Calculated properties

scandium vanadium hafnium nitride (Sc3VHf3N8) (R-3m, No. 166)
functional: GGA-PBEsol
volume of the conventional unit cell (hexagonal axes): 515.2 Å³
number of atoms in the cell: 45

gallium mononitride (P63/mmc, No. 194)
functional: r²SCAN
cell volume (4 atoms): 38.41 Å³

TlI-type silver monochloride
functional: GGA-PBE
volume of the unit cell: 171.2 Å³
number of formula units Z: 4

cadmium zinc selenide (Cd2ZnSe3) (Cmc21, No. 36)
functional: r²SCAN
unit cell volume (Z = 4): 640.5 Å³
volume per atom: 26.69 Å³

IrIn3 (Cmcm)
functional: PET-OMAD-S (machine-learned potential)
unit cell volume (16 atoms): 327.4 Å³

LiNi3O3F (P4/mmm, No. 123)
functional: r²SCAN+U
conventional cell volume: 72.16 Å³
number of formula units Z: 1

calcium cobalt iron oxide (Ca3Co3Fe2O12) (Ia-3d, No. 230)
functional: r²SCAN+U
conventional cell volume: 1864 Å³
number of formula units Z: 8

PdNi intermetallic (Fd-3m, No. 227)
functional: r²SCAN
unit cell volume (32 atoms): 417.2 Å³

calcium copper iodide (Ca2Cu2I) (P-6m2, No. 187)
functional: GGA-PBE
unit cell volume: 132.2 Å³
number of atoms in the cell: 5

titanium vanadium oxide (TiV2O7) (Pna21, No. 33)
functional: r²SCAN+U
unit cell volume (40 atoms): 618.8 Å³

lithium copper selenide (LiCuSe2) (Pnnm, No. 58)
functional: r²SCAN+rVV10
cell volume: 149.8 Å³
number of formula units Z: 2

AuGaGeTe4 (C2)
functional: PET-MAD-S 1.6 (machine-learned potential)
conventional cell volume (14 atoms): 436.2 Å³

LiZrPdGa (F-43m)
functional: GGA-PBEsol
unit cell volume (16 atoms): 245.2 Å³

RhSi2 (Fm-3m)
functional: revTPSS
unit cell volume: 179.5 Å³
number of formula units Z: 4

Zr2ZnIn intermetallic (I4/mmm, No. 139)
functional: PET-OMat-S (machine-learned potential)
unit cell volume (Z = 2): 163.6 Å³
volume per atom: 20.45 Å³

MgPt(CN)2 (C2/c, No. 15)
functional: GGA-PBEsol
unit cell volume (24 atoms): 334.3 Å³

CuMoTe2S6 (P21/m, No. 11)
functional: r²SCAN+rVV10
unit cell volume (Z = 2): 414.4 Å³

MoPt4 intermetallic (I4/mmm, No. 139)
functional: r²SCAN
cell volume V: 152.3 Å³
number of atoms in the cell: 10

corundum V2O3 (R-3c)
functional: MACE-MPA-0 (machine-learned potential)
remark: doubtful: it relaxed to a cell whose proportions differ from the given one's by over 8%
volume of the conventional unit cell (hexagonal axes, Z = 6): 319.6 Å³

MnPd4In intermetallic (C2/m, No. 12)
functional: r²SCAN
conventional cell volume: 188.2 Å³
number of formula units Z: 2

In3UCl7 (Cm)
functional: r²SCAN+U
conventional cell volume (22 atoms): 705.8 Å³

cobalt platinum nickel silicide (CoPtNi2Si5) (Imm2, No. 44)
functional: N12
cell volume V: 236.6 Å³
number of formula units Z: 2

La3YRu4Pb4Si4 (Cm, No. 8)
functional: PET-OMat-S (machine-learned potential)
unit cell volume (Z = 2): 716.5 Å³
volume per atom: 22.39 Å³

Ag3GeS4 (Pmn21, No. 31)
functional: r²SCAN
conventional cell volume: 356.3 Å³
number of atoms in the cell: 16

CoRu3Sn8 intermetallic (P422, No. 89)
functional: r²SCAN
conventional cell volume (12 atoms): 230.7 Å³

lanthanum cobalt rhodium phosphide (La2CoRh4P3) (P-4m2, No. 115)
functional: r²SCAN
unit cell volume: 169.2 Å³
number of formula units Z: 1

lead mercury selenide (Pb4HgSe5) (I4/mmm, No. 139)
functional: DFT-LDA
cell volume V (20 atoms): 540.5 Å³
volume per atom: 27.02 Å³

CsGeAs3O6 (R3m, No. 160)
functional: r²SCAN
unit cell volume (hexagonal axes): 714.4 Å³
number of atoms in the cell: 33

Hf6ZrTiO16 (Amm2)
functional: GGA-PBEsol
volume of the unit cell: 521.5 Å³
number of formula units Z: 2
volume per atom: 10.86 Å³

barium europium iodide (Ba2EuI6) (R-3, No. 148)
functional: GGA-PBE
cell volume V (hexagonal axes): 1517 Å³
number of formula units Z: 3
volume per atom: 56.20 Å³

Na2CdSiS3Te (Cm, No. 8)
functional: GGA-PBEsol
cell volume (Z = 2): 395.7 Å³
volume per atom: 24.73 Å³

titanium copper silicide (TiCu2Si) (F-43m, No. 216)
functional: HISS
unit-cell volume (16 atoms): 208.0 Å³